Q: What does DFT-r2SCAN give for hexagonal Au1 Ge1 La1 in #186?
A: The electronic density of states N(EF) with SO coupling is 0.18 per eV per atom.

Q: What does r2SCAN+SOC give for cubic F6 Mn1 Ti1 in #225?
A: The net magnetization is 0.6 μ_B/atom.

Task: estimate the PBEsol+SOC result for rhombohedral As2 Hg1 Na2 Rb2 in #166 (on the lattice of K2Na2HgAs2).
Answer: lowest q = 0 optical phonon frequency ν_opt (minus sign if imaginary) 22.83 1/cm

Q: What does r2SCAN with HSE06 band edges give for a Zn-for-Sc substitution (Zn(Sc)) in ReO3-type ScF₃ (in the growth that favours it most)?
A: The defect formation energy ΔHD,q (q = 0, EF = EV) is 0.85 eV and the defect formation energy ΔHD,q (q = -1, EF = EV) is 4.01 eV.

Q: What does r2SCAN+rVV10 give for cubic Ce4 Sb3 in #220?
A: The distance between the nearest cerium and antimony atoms is 3.20 Å.

Q: What does DFT-HSE06 give for RbCuMnCl5 in C2/c?
A: The calculated minimum direct band gap is 1.32 eV.

Task: estimate the DFT-r2SCAN result for tetragonal Ba1 In2 Mg1 Ru1 in #123.
Answer: magnitude of e²qQ/h at the Mg site 18.2 MHz, highest Mg NQR frequency 5.46 MHz, principal component of the electric field gradient at the ruthenium site 0.44 ×10²¹ V/m², EFG asymmetry parameter η at the Ru site 0.00, magnitude of e²qQ/h at the Ru site 4.85 MHz and highest Ru NQR frequency 1.45 MHz

Q: What does r2SCAN+rVV10 give for monoclinic C₁₂H₁₂N₂S₂ in #14?
A: The average volume per atom is 10 A^3/atom.